Calculated properties

compound & symmetry & case & theory & result \\
\hline
Co$_{5}$Pd & P$\bar{3}$m1 & at 5 GPa & r2SCAN meta-GGA & total magnetic moment per atom 1.6 μB/atom \\
Rb6CaO4 & P63mc & - & r2SCAN meta-GGA & principal EFG component V$_{zz}$ at the Ca site -0.134 ×10²¹ V/m²; EFG asymmetry parameter η at the Ca site 0.00; unsigned quadrupole coupling constant (QCC) of Ca 0.132 MHz; frequency of the uppermost Ca NQR line 0.028 MHz \\
orthorhombic CoB(210) covered by face-centered cubic Pt(100) & - & - & r2SCAN+rVV10 & ideal work of separation (W$_{sep}$) 4.59 J m⁻²; minimum distance across the interface d$_{min}$ 2.07 Å; Φ(Pt) − Φ(CoB) 0.418 eV \\
Ca$_{2}$I$_{2}$Se & R$\bar{3}$m & - & rev-vdW-DF2 & total magnetic moment per atom 0.0 μB/atom \\
P$_{4}$Se$_{3}$TeY$_{8}$ & Imm2 & at 0.5 GPa & PET-OMat-S (machine-learned potential) & cell volume per atom 24 Å³/atom \\
Ca$_{2}$NbO$_{6}$Sc & P2$_{1}$/c & - & r2SCAN meta-GGA & calculated band-gap energy 3.8 eV \\
MoNb$_{4}$W$_{5}$ & P4/mmm & tantalum on the niobium site (site 1 of 2), with 6.25% tantalum & r2SCAN meta-GGA & near-Fermi-level density of states (DOS, window half-width ≈ 0.4 eV) 0.556 states/eV per atom \\
BClHo$_{4}$O$_{7}$ & P2$_{1}$/c & - & r2SCAN meta-GGA & incompressibility K 119 GPa \\
CdMg$_{2}$Se$_{4}$Te$_{2}$Zn$_{3}$ & P1 & - & PET-OMAD-S (machine-learned potential) & formation energy per atom -0.7 eV/atom \\
Ca3In2Ge3O12 & Ia-3d & - & r2SCAN meta-GGA & shear modulus of elasticity 62.3 GPa; modulus of elasticity 161 GPa; Poisson coefficient 0.29; calculated density 5.04 g/cc; incompressibility K 130 GPa; universal elastic anisotropy (A$_{U}$) 0.05 \\
NaZn(OH)$_{3}$·3H$_{2}$O & P$\bar{1}$ & - & HSE06 hybrid DFT & calculated min. direct gap 5.64 eV; calculated band gap including spin-orbit coupling 5.62 eV \\
AgS$_{3}$SrY & P2$_{1}$/m & - & HSE06 hybrid DFT & electronic part of the relative permittivity (ε$_{el}$) 5.34; index of refraction 2.31; refractive index anisotropy (Δn) 0.135; sub-bandgap reflectance 0.157; clamped-ion polarisability 20.1 Å³ per formula unit \\
KBeCrO3 & P21/m & - & r2SCAN+U & electron effective mass m$_{n}$* (density of states) 6.6 mₑ; N$_{c}$ at 300 K 4.2e+20 cm^-3; energy difference from the first conduction band to the next with the same spin 0.15 eV; hole mass 7.1 mₑ; effective hole mass for density of states calculations 6.2 mₑ; 300 K effective density of valence-band states N$_{V}$ 3.9e+20 cm^-3 \\
C$_{8}$H$_{8}$N$_{2}$Na$_{2}$O$_{14}$U & P$\bar{1}$ & - & r2SCAN+U & shear modulus of elasticity 14.6 GPa; modulus of elasticity 37.4 GPa; Poisson coefficient 0.28; calculated density 2.91 g/cc; incompressibility K 23.0 GPa; universal elastic anisotropy (A$_{U}$) 3.6 \\
SSi$_{2}$Ti$_{6}$ & P$\bar{6}$2m & - & r2SCAN meta-GGA & formation energy per atom -0.9 eV/atom \\
As$_{2}$CaO$_{6}$ & P$\bar{3}$1m & - & PBE0 & formation energy per atom -1.8 eV/atom \\